DFT results

cubic gadolinium tungstate (Gd$_2$W$_3$O$_{12}$) (space group Ia$\bar{3}$d) was studied in r2SCAN, with HSE06's ε∞, where its highest vibration at Γ, with the longitudinal shift equals 992 cm⁻¹ and its width of negative permittivity between 770 and 1250 cm⁻¹ equals 122 cm⁻¹.

Within r2SCAN+rVV10, with HSE06's ε∞, BiIn2Te4 (space group I4/m) is found to have a highest vibration at Γ, with the longitudinal shift of 193 cm⁻¹ and a largest principal refractive index of 3.36.